Tl2Ag2ThTe4 (C2/m)
functional: r2SCAN+rVV10
6s-projected electron count per Tl site in the occupied bands: 1.9
occupied Tl 6s band centre relative to the VBM: -4.95 eV
6p-projected electron count per Tl site in the occupied bands: 1.1
4d-projected electron count per Ag site in the occupied bands: 9.9
occupied Ag 4d band centre relative to the VBM: -4.12 eV
6d-projected electron count per Th site in the occupied bands: 2.5

C4H12Cl2FeO4 (P21/c)
functional: r2SCAN+rVV10
2p-projected electron count per O site in the occupied bands: 4.6
occupied O 2p band centre relative to the VBM: -6.70 eV
3p-projected electron count per Cl site in the occupied bands: 5.6
occupied Cl 3p band centre relative to the VBM: -3.79 eV

C7H7BO3 (Cc)
functional: r2SCAN+rVV10
2p-projected electron count per O site in the occupied bands: 4.8
occupied O 2p band centre relative to the VBM: -3.78 eV

Mg2Pd5Bi (Pbam)
functional: r2SCAN
4d-projected electron count per Pd site in the occupied bands: 9.5
EF-referenced center of mass of the occupied Pd 4d partial DOS: -3.08 eV
6s-projected electron count per Bi site in the occupied bands: 1.7
EF-referenced center of mass of the occupied Bi 6s partial DOS: -11.85 eV
6p-projected electron count per Bi site in the occupied bands: 3.5
EF-referenced center of mass of the occupied Bi 6p partial DOS: -4.31 eV

C2H6CuISe (P21/c)
functional: r2SCAN+rVV10
3d-projected electron count per Cu site in the occupied bands: 9.8
occupied Cu 3d band centre relative to the VBM: -1.48 eV
2p-projected electron count per C site in the occupied bands: 3.4
1s-projected electron count per H site in the occupied bands: 0.6
occupied H 1s band centre relative to the VBM: -6.43 eV
4p-projected electron count per Se site in the occupied bands: 4.0

C8H3F2MnO5 (P21/c)
functional: r2SCAN+rVV10
3d-projected electron count per Mn site in the occupied bands: 6.0
occupied Mn 3d band centre relative to the VBM: -1.72 eV
1s-projected electron count per H site in the occupied bands: 0.7
occupied H 1s band centre relative to the VBM: -5.52 eV
2p-projected electron count per C site in the occupied bands: 2.3
occupied C 2p band centre relative to the VBM: -5.11 eV

LaZn2Al3 (P6/mmm)
functional: r2SCAN
3p-projected electron count per Al site in the occupied bands: 2.5
EF-referenced center of mass of the occupied Al 3p partial DOS: -3.59 eV

scandium trialuminide (P63/mmc)
functional: r2SCAN
3d-projected electron count per Sc site in the occupied bands: 2.2
EF-referenced center of mass of the occupied Sc 3d partial DOS: -2.14 eV
3p-projected electron count per Al site in the occupied bands: 2.2
EF-referenced center of mass of the occupied Al 3p partial DOS: -3.71 eV

Sr2NiRuZn6 (R-3m)
functional: r2SCAN
3d-projected electron count per Ni site in the occupied bands: 9.1
EF-referenced center of mass of the occupied Ni 3d partial DOS: -2.05 eV
4d-projected electron count per Ru site in the occupied bands: 8.2
EF-referenced center of mass of the occupied Ru 4d partial DOS: -1.93 eV
3d-projected electron count per Zn site in the occupied bands: 10
EF-referenced center of mass of the occupied Zn 3d partial DOS: -7.30 eV

bismuth zinc titanate (P4mm)
functional: r2SCAN+rVV10
6s-projected electron count per Bi site in the occupied bands: 1.8
occupied Bi 6s band centre relative to the VBM: -9.54 eV
6p-projected electron count per Bi site in the occupied bands: 1.4
occupied Bi 6p band centre relative to the VBM: -4.55 eV
3d-projected electron count per Zn site in the occupied bands: 9.9
occupied Zn 3d band centre relative to the VBM: -4.85 eV

LaTi2Ni2 (I4/mmm)
functional: r2SCAN
5d-projected electron count per La site in the occupied bands: 2.6
EF-referenced center of mass of the occupied La 5d partial DOS: -1.99 eV
4f-projected electron count per La site in the occupied bands: 0.2
EF-referenced center of mass of the occupied La 4f partial DOS: -1.66 eV
3d-projected electron count per Ti site in the occupied bands: 2.9
EF-referenced center of mass of the occupied Ti 3d partial DOS: -1.82 eV

Ba2Eu2Cu2Ti2O11 (P4/mmm)
functional: r2SCAN+U
3d-projected electron count per Cu site in the occupied bands: 9.2
EF-referenced center of mass of the occupied Cu 3d partial DOS: -3.59 eV
3d-projected electron count per Ti site in the occupied bands: 1.9
EF-referenced center of mass of the occupied Ti 3d partial DOS: -3.63 eV
2p-projected electron count per O site in the occupied bands: 5.0
EF-referenced center of mass of the occupied O 2p partial DOS: -2.50 eV

NbICl3 (Immm)
functional: r2SCAN+rVV10
4d-projected electron count per Nb site in the occupied bands: 3.8
5p-projected electron count per I site in the occupied bands: 4.9
occupied I 5p band centre relative to the VBM: -2.36 eV
3p-projected electron count per Cl site in the occupied bands: 5.3
occupied Cl 3p band centre relative to the VBM: -3.02 eV

BaNiSb2 (Cmcm)
functional: r2SCAN+rVV10
5p-projected electron count per Sb site in the occupied bands: 3.9
EF-referenced center of mass of the occupied Sb 5p partial DOS: -3.01 eV

Ni9In2Sn (P4/mmm)
functional: r2SCAN
3d-projected electron count per Ni site in the occupied bands: 8.9
EF-referenced center of mass of the occupied Ni 3d partial DOS: -1.77 eV
5s-projected electron count per In site in the occupied bands: 1.3
EF-referenced center of mass of the occupied In 5s partial DOS: -6.64 eV
5p-projected electron count per In site in the occupied bands: 2.5
EF-referenced center of mass of the occupied In 5p partial DOS: -4.06 eV

L21 ScAg2In
functional: r2SCAN
5p-projected electron count per In site in the occupied bands: 2.9
EF-referenced center of mass of the occupied In 5p partial DOS: -2.77 eV

Heusler Ni2HfGa
functional: r2SCAN
4p-projected electron count per Ga site in the occupied bands: 2.7
EF-referenced center of mass of the occupied Ga 4p partial DOS: -3.62 eV

YGaAl (Pnma)
functional: r2SCAN
3p-projected electron count per Al site in the occupied bands: 2.1
EF-referenced center of mass of the occupied Al 3p partial DOS: -3.25 eV

Sr2Al3 (Fdd2)
functional: r2SCAN
3p-projected electron count per Al site in the occupied bands: 2.6
EF-referenced center of mass of the occupied Al 3p partial DOS: -2.07 eV

BiB3S6 (P1)
functional: r2SCAN
6s-projected electron count per Bi site in the occupied bands: 1.9
occupied Bi 6s band centre relative to the VBM: -10.60 eV
6p-projected electron count per Bi site in the occupied bands: 2.2
2p-projected electron count per B site in the occupied bands: 2.3
3p-projected electron count per S site in the occupied bands: 4.3
occupied S 3p band centre relative to the VBM: -3.42 eV

SrMg3Rh (Pm-3m)
functional: r2SCAN
4d-projected electron count per Rh site in the occupied bands: 9.1
EF-referenced center of mass of the occupied Rh 4d partial DOS: -2.34 eV

Cs2NaTl3I6 (C2/m)
functional: r2SCAN+rVV10
5p-projected electron count per Cs site in the occupied bands: 6.0
occupied Cs 5p band centre relative to the VBM: -7.39 eV
6s-projected electron count per Tl site in the occupied bands: 2.0
occupied Tl 6s band centre relative to the VBM: -3.80 eV
6p-projected electron count per Tl site in the occupied bands: 0.9
5p-projected electron count per I site in the occupied bands: 5.5

CH4Co2O7P2 (C2/c)
functional: r2SCAN+rVV10
3p-projected electron count per P site in the occupied bands: 1.2
occupied P 3p band centre relative to the VBM: -7.13 eV
2p-projected electron count per O site in the occupied bands: 5.1
occupied O 2p band centre relative to the VBM: -5.12 eV

Pb2CdO2Cl2 (C2/m)
functional: r2SCAN+rVV10
6s-projected electron count per Pb site in the occupied bands: 1.8
occupied Pb 6s band centre relative to the VBM: -5.80 eV
6p-projected electron count per Pb site in the occupied bands: 1.0
occupied Pb 6p band centre relative to the VBM: -2.61 eV
4d-projected electron count per Cd site in the occupied bands: 9.9
occupied Cd 4d band centre relative to the VBM: -7.14 eV

KSr2NpO5 (Immm)
functional: r2SCAN+U
3p-projected electron count per K site in the occupied bands: 6.0
occupied K 3p band centre relative to the VBM: -14.25 eV
6d-projected electron count per Np site in the occupied bands: 1.6
occupied Np 6d band centre relative to the VBM: -3.97 eV
5f-projected electron count per Np site in the occupied bands: 3.6
occupied Np 5f band centre relative to the VBM: -1.66 eV

ZrPdAl (P-62m)
functional: r2SCAN
4d-projected electron count per Zr site in the occupied bands: 2.9
EF-referenced center of mass of the occupied Zr 4d partial DOS: -2.42 eV
4d-projected electron count per Pd site in the occupied bands: 9.2
EF-referenced center of mass of the occupied Pd 4d partial DOS: -4.23 eV
3p-projected electron count per Al site in the occupied bands: 2.4
EF-referenced center of mass of the occupied Al 3p partial DOS: -2.86 eV

LaY3S6 (P21/m)
functional: r2SCAN
5d-projected electron count per La site in the occupied bands: 1.7
4f-projected electron count per La site in the occupied bands: 0.2
occupied La 4f band centre relative to the VBM: -1.65 eV
4d-projected electron count per Y site in the occupied bands: 1.7
3p-projected electron count per S site in the occupied bands: 4.8
occupied S 3p band centre relative to the VBM: -2.11 eV

Ag3TaSe4 (P-43m)
functional: r2SCAN+rVV10
4d-projected electron count per Ag site in the occupied bands: 9.7
occupied Ag 4d band centre relative to the VBM: -3.91 eV
5d-projected electron count per Ta site in the occupied bands: 3.9
occupied Ta 5d band centre relative to the VBM: -3.08 eV
4p-projected electron count per Se site in the occupied bands: 4.6
occupied Se 4p band centre relative to the VBM: -2.93 eV

Li3Ca2YbPb3 (P-6m2)
functional: r2SCAN
6p-projected electron count per Pb site in the occupied bands: 3.7
EF-referenced center of mass of the occupied Pb 6p partial DOS: -1.28 eV

Hf2Ir2Al (Immm)
functional: r2SCAN
5d-projected electron count per Hf site in the occupied bands: 2.9
EF-referenced center of mass of the occupied Hf 5d partial DOS: -2.88 eV
5d-projected electron count per Ir site in the occupied bands: 8.0
EF-referenced center of mass of the occupied Ir 5d partial DOS: -3.41 eV
3p-projected electron count per Al site in the occupied bands: 2.3
EF-referenced center of mass of the occupied Al 3p partial DOS: -3.81 eV

Ag5Zn (R-3c)
functional: r2SCAN
4d-projected electron count per Ag site in the occupied bands: 9.9
EF-referenced center of mass of the occupied Ag 4d partial DOS: -4.90 eV
3d-projected electron count per Zn site in the occupied bands: 10
EF-referenced center of mass of the occupied Zn 3d partial DOS: -7.62 eV

C12H20N4O12P4 (P-1)
functional: r2SCAN+rVV10
2p-projected electron count per C site in the occupied bands: 2.8
occupied C 2p band centre relative to the VBM: -4.52 eV
1s-projected electron count per H site in the occupied bands: 0.6
occupied H 1s band centre relative to the VBM: -5.65 eV
3p-projected electron count per P site in the occupied bands: 1.2
occupied P 3p band centre relative to the VBM: -5.20 eV